DFT results

Task: estimate the BLYP result for PtTi₄Al₅ [#83] (uniaxially strained by +1.2% along [001]).
Answer: density of states N(E) averaged over approximately E_F ± 0.2 eV 0.606 states/eV per atom

Task: estimate the LDA (VWN) result for Co₃GeSi [#63] (biaxially strained by -2.4% in the (001) plane).
Answer: density of states N(E) averaged over approximately E_F ± 0.2 eV 0.817 states/eV per atom, spin polarisation near the Fermi level -14.89 % and maximum local spin moment 0.396 μ_B

Task: estimate the PBEsol+SOC result for ReCl₆ (rhenium hexachloride) [#162] (under biaxial strain of +2% in the (0001) plane, other dimensions fixed).
Answer: density of states N(E) averaged over approximately E_F ± 0.2 eV 0.689 states/eV per atom, maximum local spin moment 0.587 μ_B and largest absolute orbital contribution to an atom's magnetic moment 0.188 μ_B

Q: What does DFT-PBEsol give for CoAuAgIn [#216] (remark: not the ground state)?
A: The density of states N(E) averaged over approximately E_F ± 0.2 eV is 0.966 states/eV per atom, the mean carrier speed at the Fermi energy is 3.289 10⁵ m/s, the spin polarisation near the Fermi level is -56.95 % and the maximum local spin moment is 0.938 μ_B.

Task: estimate the MVS result for SrGaB₂O₆ [#148].
Answer: density of states N(E) averaged over approximately E_F ± 0.2 eV 0.719 states/eV per atom

Q: What does DFT-HSE06 give for MgMo2Pt3 [P4/mmm] (remark: doubtful: the average over energy may be far from the value at the Fermi level itself, and can even change the other way)?
A: The density of states N(E) averaged over approximately E_F ± 0.2 eV is 0.498 states/eV per atom.

Task: estimate the r2SCAN+SOC result for ZrTiCo₂Cu₂In₂ [#115] (biaxially strained by -1.6% in the (110) plane).
Answer: density of states N(E) averaged over approximately E_F ± 0.2 eV 0.887 states/eV per atom, energy relative to the unstrained structure 3.939 meV/atom and mean biaxial stress (tension positive) -2.490 GPa

Q: What does DFT-PBEsol give for YPt₃P [#99] (biaxially strained by -3% in the (001) plane)?
A: The density of states N(E) averaged over approximately E_F ± 0.2 eV is 0.379 states/eV per atom, the energy relative to the unstrained structure is 31.68 meV/atom and the mean biaxial stress (tension positive) is -10.68 GPa.

Q: What does DFT-PBEsol give for Sc6RuSe2 [P-62m]?
A: The density of states N(E) averaged over approximately E_F ± 0.2 eV is 0.985 states/eV per atom.

Task: estimate the DFT-PBEsol result for TaRuFeIn [#216].
Answer: density of states N(E) averaged over approximately E_F ± 0.2 eV 0.229 states/eV per atom, mean carrier speed at the Fermi energy 2.228 10⁵ m/s, shear modulus (VRH average) 109.1 GPa, Hill-averaged Young's modulus 282.9 GPa, elastic constant C11 362.7 GPa and elastic constant C12 166.0 GPa

Q: What does DFT-PBEsol give for Ti₂Ni [#140] (lattice parameters set to Hf₂Ni values)?
A: The density of states N(E) averaged over approximately E_F ± 0.2 eV is 1.991 states/eV per atom.

Q: What does HSE12+SOC give for CaAuIn₃ [#107]?
A: The density of states N(E) averaged over approximately E_F ± 0.2 eV is 0.235 states/eV per atom.

Task: estimate the v2-sregTM result for PtCoO₂ delafossite (remark: doubtful: the average over energy may be far from the value at the Fermi level itself, and can even change the other way).
Answer: density of states N(E) averaged over approximately E_F ± 0.2 eV 0.133 states/eV per atom

Q: What does HSEsol give for Zn₃Ir [#139]?
A: The density of states N(E) averaged over approximately E_F ± 0.2 eV is 0.244 states/eV per atom and the mean carrier speed at the Fermi energy is 8.051 10⁵ m/s.

Q: What does SCAN give for YScAg₂Ge₂ [#156]?
A: The density of states N(E) averaged over approximately E_F ± 0.2 eV is 0.159 states/eV per atom.

Q: What does DFT-PBEsol give for Ti3CoRh2 [P4/mmm]?
A: The density of states N(E) averaged over approximately E_F ± 0.2 eV is 1.154 states/eV per atom, the spin polarisation near the Fermi level is 5.74 %, the shear modulus (VRH average) is 59.49 GPa, the Hill-averaged Young's modulus is 162.3 GPa, the elastic constant C11 is 286.2 GPa and the elastic constant C12 is 142.2 GPa.

Q: What does optB86b-vdW give for IrNi [P4/mmm] (on the lattice of IrRh)?
A: The density of states N(E) averaged over approximately E_F ± 0.2 eV is 1.583 states/eV per atom, the mean carrier speed at the Fermi energy is 3.031 10⁵ m/s, the maximum local spin moment is 0.000 μ_B, the unscreened plasma energy averaged over polarisation directions is 6.401 eV, the unscreened plasma energy in the basal plane is 6.751 eV and the intraband plasma frequency ω_p (E ∥ c) is 5.636 eV.

Task: estimate the DFT (LDA) result for ScHfIrAg [#216].
Answer: density of states N(E) averaged over approximately E_F ± 0.2 eV 0.751 states/eV per atom and mean carrier speed at the Fermi energy 3.970 10⁵ m/s

Task: estimate the MS-PBEl result for CaCoSi [P4/nmm].
Answer: density of states N(E) averaged over approximately E_F ± 0.2 eV 0.504 states/eV per atom

Q: What does DFT-HSE06 give for FePt₃ [#139]?
A: The density of states N(E) averaged over approximately E_F ± 0.2 eV is 0.575 states/eV per atom, the spin polarisation near the Fermi level is -36.01 % and the maximum local spin moment is 3.733 μ_B.
In experiments on FePt3 (Cu3Au type, Pm-3m), the ordered moment is 3.3 μB (for Fe, 0 K, saturation moment).

Q: What does rVV10 give for W₂SnTe₄Se₂ [#156]?
A: The density of states N(E) averaged over approximately E_F ± 0.2 eV is 0.261 states/eV per atom.

Q: What does rev-vdW-DF2 give for HfZrVSe₆ [#146]?
A: The density of states N(E) averaged over approximately E_F ± 0.2 eV is 0.527 states/eV per atom, the spin polarisation near the Fermi level is 78.42 % and the maximum local spin moment is 1.232 μ_B.

Task: estimate the DFT-PBEsol result for V₂Co₃ [#139].
Answer: density of states N(E) averaged over approximately E_F ± 0.2 eV 0.960 states/eV per atom, spin polarisation near the Fermi level -17.87 % and maximum local spin moment 1.144 μ_B

Q: What does WC+SOC give for Sc₃Sb₂Se [#164] (lattice parameters set to Y₃Sb₂Se values)?
A: The density of states N(E) averaged over approximately E_F ± 0.2 eV is 0.515 states/eV per atom.

Task: estimate the optB86b-vdW result for PtZn₃ [#139].
Answer: density of states N(E) averaged over approximately E_F ± 0.2 eV 0.230 states/eV per atom and mean carrier speed at the Fermi energy 9.580 10⁵ m/s

Q: What does HSEsol+SOC give for Zr3RhZn3Ge2 [P-62m]?
A: The density of states N(E) averaged over approximately E_F ± 0.2 eV is 0.221 states/eV per atom.

Q: What does mBEEF give for Mg₅PdIn₂ [#139] (remark: doubtful)?
A: The density of states N(E) averaged over approximately E_F ± 0.2 eV is 0.315 states/eV per atom.

Task: estimate the DFT-PBEsol result for RuAg₂Cu₃ [#156].
Answer: density of states N(E) averaged over approximately E_F ± 0.2 eV 0.638 states/eV per atom and spin polarisation near the Fermi level 1.06 %

Task: estimate the MS-PBEl result for Pb2LaS3 [P-3m1].
Answer: density of states N(E) averaged over approximately E_F ± 0.2 eV 0.530 states/eV per atom

Q: What does BEEF-vdW give for HfNbP [#189]?
A: The density of states N(E) averaged over approximately E_F ± 0.2 eV is 0.990 states/eV per atom.

Task: estimate the WC result for Fe₄PtPd [#216] (parallel spins).
Answer: density of states N(E) averaged over approximately E_F ± 0.2 eV 0.783 states/eV per atom and maximum local spin moment 2.365 μ_B

Task: estimate the rev-vdW-DF2 result for BS [Fm-3m].
Answer: density of states N(E) averaged over approximately E_F ± 0.2 eV 0.277 states/eV per atom, mean carrier speed at the Fermi energy 13.01 10⁵ m/s and energy relative to the R3m phase 1122 meV/atom